Simulation summary

NdPt2(110)/tantalum nitride (10-11) [P-62m] stack by r²SCAN+rVV10 -> ideal work of separation (W_sep) 3.05 J/m², shortest interatomic distance across the interface 2.42 Å, contact potential difference -1.14 eV
Ru(0001) on TiN(001) (rock salt structure) by r²SCAN+rVV10 -> separation work 2.82 J/m², W_adh (upper limit 2 × metal surface energy) 2.82 J/m², contact angle 98 °, equilibrium interface separation deq 2.16 Å
Pd3Te2(010)/palladium monotelluride (10-10) stack by r²SCAN+rVV10 -> ideal work of separation (W_sep) 1.06 J/m², shortest interatomic distance across the interface 2.60 Å, contact potential difference -0.25 eV
aluminum(001)/dimolybdenum carbide (110) interface by r²SCAN+rVV10 (remark: this method failed its lab check) -> separation work 3.83 J/m², W_adh (upper limit 2 × metal surface energy) 2.39 J/m², contact angle 0 °
lanthanum phosphide (100)/hexagonal molybdenum ditelluride (0001) stack by r²SCAN+rVV10 -> ideal work of separation (W_sep) 0.501 J/m², shortest interatomic distance across the interface 3.58 Å, interface dipole Δ -0.401 eV
F-43m GaSb(110) on I-42d CdSnAs2(110) by r²SCAN+rVV10 -> ideal work of adhesion 1.37 J/m², shortest interatomic distance across the interface 2.42 Å, interface dipole Δ -0.07 eV
lanthanum gallate (100)/BST50(100) [perovskite (110)] stack by r²SCAN+rVV10 -> ideal work of separation (W_sep) 3.03 J/m², shortest interatomic distance across the interface 1.92 Å, interface dipole Δ 0.36 eV
hafnium dihydride (112)/tantalum digermanide (10-10) stack by r²SCAN+rVV10 -> ideal work of separation (W_sep) 3.11 J/m², shortest interatomic distance across the interface 1.93 Å, contact potential difference -0.593 eV